Tl2Li2SnS4 (space group No. 72) was studied in MACE-MPA-0 (machine-learned potential), where its cell volume (36 atoms) equals 909.4 Å³ and its volume per atom equals 25.26 Å³.
Within SevenNet-l3i5 (machine-learned potential), BaCaRh4In2 (space group P2/m) is found to have a cell volume (8 atoms) of 192.8 Å³ and a volume per atom of 24.10 Å³.
BaCa3Sn2Bi2 (space group No. 69) was studied in PET-OMat-S (machine-learned potential), where its cell volume equals 1035 Å³, its number of atoms in the cell equals 32 and its volume per atom equals 32.35 Å³.
MgZnS2 (space group Cm) was studied in PBEsol, where its cell volume equals 499.4 Å³ and its number of atoms in the cell equals 24.
Within SOGGA, KAg3F6 (space group No. 65) is found to have a cell volume of 324.8 Å³ and a number of formula units Z of 2.
Within PBEsol, Sn3GeSi2N8 (space group No. 6) is found to have a cell volume of 184.7 Å³, a number of formula units Z of 1 and a volume per atom of 13.19 Å³.
Within r²SCAN+SOC, Nb5Cu (space group P2/m) is found to have a cell volume (6 atoms) of 102.1 Å³ and a volume per atom of 17.02 Å³.
As16S17 (space group P2) was studied in r²SCAN+rVV10, where its cell volume equals 866.2 Å³ and its number of atoms in the cell equals 33.
Within r²SCAN+rVV10, NaNbSeS (space group P63mc) is found to have a cell volume of 151.0 Å³ and a number of formula units Z of 2.
PbBi2O4 (space group No. 12) was studied in r²SCAN+rVV10, where its cell volume equals 506.8 Å³ and its number of formula units Z equals 4.
Cu2InBSe4 (space group No. 82) was studied in r²SCAN+rVV10, where its cell volume equals 325.0 Å³, its number of formula units Z equals 2 and its volume per atom equals 20.31 Å³.
Within PBEsol, BaScO6I (space group P312) is found to have a cell volume of 140.6 Å³ and a number of atoms in the cell of 9.
Within r²SCAN+rVV10, ZnMnTeSe (space group R3m) is found to have a cell volume (hexagonal axes) of 317.4 Å³ and a number of formula units Z of 3.
VMo3 (space group Immm) was studied in HSE06, where its cell volume equals 118.1 Å³, its number of formula units Z equals 2 and its volume per atom equals 14.77 Å³.
ScTi3N4 (space group No. 221) was studied in GFN1-xTB (tight binding), where its cell volume (Z = 1) equals 74.40 Å³.
CoAg2NiAl4 (space group I4mm) was studied in PBEsol, where its cell volume equals 218.2 Å³ and its number of formula units Z equals 2.